DFT results

Task: estimate the r²SCAN result for LaRh6In4 (P-6m2, No. 187).
Answer: unit cell volume 204.7 Å³ and number of atoms in the cell 11

Q: What does MACE-MPA-0 (machine-learned potential) give for Au2GeSe3 (Cc)?
A: The unit cell volume (24 atoms) is 622.8 Å³.

Task: estimate the PBE0 result for LiCrGe2O6 (P21/c).
Answer: cell volume (40 atoms) 434.8 Å³

Q: What does r²SCAN give for Y2Pt6Al (C2/m)?
A: The volume of the unit cell (Z = 2) is 323.7 Å³.

Q: What does r²SCAN give for Li3Ca4C6N3(CN2) (Cm, No. 8)?
A: The cell volume V is 490.6 Å³ and the number of atoms in the cell is 38.

Task: estimate the PET-OMat-S (machine-learned potential) result for InAl2PAs2 (P3m1, No. 156).
Answer: volume of the unit cell 146.6 Å³ and number of formula units Z 1

Task: estimate the PET-OMat-S (machine-learned potential) result for CoPtCu (P3m1, No. 156).
Answer: volume of the unit cell 39.34 Å³, number of atoms in the cell 3 and volume per atom 13.11 Å³

Task: estimate the r²SCAN result for BaLaAu4 (P6/mmm, No. 191).
Answer: unit-cell volume 159.2 Å³ and number of atoms in the cell 6